- Sn2AuCuBa [I-4m2]: r²SCAN volume of the conventional unit cell (10 atoms) 254.4 Å³
- Y3NpS4 [R-3m]: r²SCAN volume of the conventional unit cell (hexagonal axes) 514.6 Å³, number of atoms in the cell 24
- Hf2ZrW3N6 [P-62m]: TPSS volume of the conventional unit cell 133.3 Å³, number of atoms in the cell 12
- GaPtNiCa2 [Imm2]: HSE volume of the conventional unit cell 204.9 Å³, number of atoms in the cell 10
- CaCuCmO3Cl [P4/nmm]: r²SCAN volume of the conventional unit cell 205.9 Å³, number of atoms in the cell 14
- wurtzite lithium bromide: r²SCAN volume of the conventional unit cell (Z = 2) 100.2 Å³
- Ru6YP4 [P-6m2]: MS-B86bl volume of the conventional unit cell 152.6 Å³, number of formula units Z 1, volume per atom 13.88 Å³
- NaCuSn2Te2Se [P63mc]: HSEsol volume of the conventional unit cell 375.8 Å³, number of formula units Z 2, volume per atom 26.84 Å³
- Zr3As2 [Pnma]: r²SCAN volume of the conventional unit cell 404.2 Å³, number of atoms in the cell 20
- ZrHfCaN3 [P3m1]: GGA-PBEsol volume of the conventional unit cell (Z = 2) 148.8 Å³
- Sc2SbTe [R3m]: rSCAN volume of the conventional unit cell (hexagonal axes, 12 atoms) 309.5 Å³, volume per atom 25.79 Å³
- antifluorite Mg2Ge [Fm-3m]: optB88-vdW volume of the conventional unit cell (12 atoms) 264.7 Å³
- CaCs2Si4 [P2_1/m]: r²SCAN volume of the conventional unit cell 452.5 Å³, number of formula units Z 2, volume per atom 32.32 Å³
- AgNa2AsS4 [I-4]: r2SCAN+D3(BJ) volume of the conventional unit cell 359.3 Å³, number of atoms in the cell 16
- SnSe (tin selenide) [P2_13]: vdW-DF3-opt2 volume of the conventional unit cell 921.0 Å³, number of formula units Z 16
- MgS (magnesium sulfide) [P6_3mc]: GGA-PBE volume of the conventional unit cell 368.8 Å³, number of formula units Z 8
- La2Mn3Ge5 [Ibam]: GGA-PBE volume of the conventional unit cell (Z = 4) 755.2 Å³, volume per atom 18.88 Å³
- Nb3MoCo12 [P4/mmm]: GGA-PBE volume of the conventional unit cell (16 atoms) 189.4 Å³
- WP4 [C2/c]: r²SCAN volume of the conventional unit cell (20 atoms) 325.6 Å³, volume per atom 16.28 Å³
- CuAuO4Se [P-1]: r2SCAN+rVV10 volume of the conventional unit cell (Z = 2) 201.7 Å³
- CaMnGa2Si [P4/nmm]: r²SCAN volume of the conventional unit cell (Z = 2) 188.1 Å³
- In(OH)3 [R-3]: LAK volume of the conventional unit cell (hexagonal axes) 783.7 Å³, number of atoms in the cell 84
- Mn2CoB2 [P4/mbm]: r²SCAN volume of the conventional unit cell 90.80 Å³, number of atoms in the cell 10
- Ta2C (tantalum hemicarbide) [P-31m]: GGA-PBEsol volume of the conventional unit cell 122.3 Å³, number of atoms in the cell 9
- HfSi3O8 [Cmmm]: RPBE volume of the conventional unit cell (Z = 2) 225.3 Å³
- IrFeMg2P2 [Ibam]: r²SCAN volume of the conventional unit cell (24 atoms) 359.5 Å³, volume per atom 14.98 Å³
- RhY4LiSi4 [C2/m]: r²SCAN volume of the conventional unit cell 804.0 Å³, number of formula units Z 4, volume per atom 20.10 Å³
- Sb4Te3 [R-3m]: r²SCAN volume of the conventional unit cell (hexagonal axes, 21 atoms) 700.0 Å³
- BaSi (barium monosilicide) [Cmcm]: r2SCAN+rVV10 volume of the conventional unit cell 248.6 Å³, number of formula units Z 4, volume per atom 31.07 Å³
- Ti2PdSi2 [Immm]: mBEEF volume of the conventional unit cell 147.3 Å³, number of formula units Z 2
- CsGeF3 [R3c]: SevenNet-0 (machine-learned potential) volume of the conventional unit cell (hexagonal axes) 692.3 Å³, number of atoms in the cell 30, volume per atom 23.08 Å³
- wurtzite GaAs [P63mc]: r²SCAN volume of the conventional unit cell (Z = 2) 91.00 Å³